ZrNi₂Si₃ (I4/mmm) by r2SCAN -> unit cell volume (Z = 4) 334.6 Å³
PbSrCrSnO6 (F-43m) by MACE-MPA-0 (machine-learned potential) -> conventional cell volume 519.1 Å³, number of atoms in the cell 40, volume per atom 12.98 Å³
CaPb₄Se₅ (I4/m) by PET-OMat-S (machine-learned potential) -> cell volume (20 atoms) 587.8 Å³
ReFeB₈ (C2/m) by PET-OMat-S (machine-learned potential) -> volume of the conventional unit cell 157.8 Å³, number of formula units Z 2, volume per atom 7.891 Å³
SnSrTi2O6 (Amm2) by PBE -> conventional cell volume 255.0 Å³, number of atoms in the cell 20, volume per atom 12.75 Å³
Ba₄Hf₃TiO₁₂ (Amm2) by r2SCAN -> unit cell volume 570.0 Å³, number of formula units Z 2
Rh2Al2Si (P-3m1) by PBEsol -> cell volume V (5 atoms) 73.44 Å³
Hf₄CN (I4₁md) by r2SCAN -> volume of the unit cell 379.7 Å³, number of atoms in the cell 24, volume per atom 15.82 Å³
RbBaBi (P4/nmm) by PET-OMat-S+D3(BJ) (machine-learned potential) -> cell volume V (Z = 2) 314.4 Å³
B20 NiSi (P2₁3) by MS1 -> unit-cell volume (8 atoms) 88.91 Å³
Pd7Zn3 (P4/mmm) by LDA -> cell volume V (Z = 1) 136.0 Å³
Ti₈Mn₃Ag (P4/mmm) by LDA -> unit cell volume (Z = 1) 169.8 Å³, volume per atom 14.15 Å³
chalcopyrite ZnSnAs2 (I-42d) by MACE-MPA-0 (machine-learned potential) -> unit cell volume 419.4 Å³, number of atoms in the cell 16
CoW (Pm-3m) by PBEsol (remark: not the ground state) -> unit cell volume (Z = 1) 26.17 Å³
RuIrGeSi (Pmn2₁) by PBEsol -> cell volume V (8 atoms) 112.4 Å³
HfWSi (Ima2) by PBEsol -> unit cell volume (12 atoms) 192.0 Å³
Cu₂In₂SeS₃ (C2) by PET-MAD-S 1.6 (machine-learned potential) -> volume of the conventional unit cell 351.8 Å³, number of atoms in the cell 16
CaPtH₂ (P4/mmm) by r2SCAN -> volume of the unit cell 47.96 Å³, number of formula units Z 1
YZrB₄ (P6/mmm) by LDA -> unit cell volume (6 atoms) 64.05 Å³
MgSnP2 (I-42d) by PBE -> unit cell volume 408.6 Å³, number of atoms in the cell 16, volume per atom 25.54 Å³
BaFeO2 (P4/mmm) by r2SCAN -> unit cell volume 62.40 Å³, number of atoms in the cell 4
TiV₂Fe₃ (P4/mmm) by r2SCAN -> cell volume V (Z = 1) 78.00 Å³
CoNiAgCu (Pmm2) by EAM (force field) -> conventional cell volume (Z = 1) 52.29 Å³
Sc₃Pd₂In₃ (P6̄2m) by r2SCAN -> volume of the unit cell 162.2 Å³, number of atoms in the cell 8, volume per atom 20.28 Å³
WSi₂ (Fddd) by PBEsol -> unit cell volume 319.8 Å³, number of formula units Z 8
NaAg2PS4 (I-42m) by PET-OMat-S (machine-learned potential) -> volume of the conventional unit cell 366.5 Å³, number of formula units Z 2, volume per atom 22.91 Å³
LiBH₄ (Pnma) by rev-vdW-DF2 -> unit-cell volume (24 atoms) 201.4 Å³
Hf₂HgN (P6₃/mmc) by OFR2 -> volume of the unit cell 129.9 Å³, number of formula units Z 2
NbMoIr₆ (P6̄m2) by PET-OMAD-S (machine-learned potential) -> conventional cell volume 115.2 Å³, number of atoms in the cell 8, volume per atom 14.39 Å³
HfSc₃N₄ (Pm3̄m) by PET-OMAD-S (machine-learned potential) -> unit cell volume (8 atoms) 88.96 Å³
HfNb₂Mn (Immm) by r2SCAN -> unit-cell volume (8 atoms) 135.1 Å³
chalcopyrite AgGaS₂ (I4̄2d) by LDA -> volume of the unit cell (16 atoms) 328.3 Å³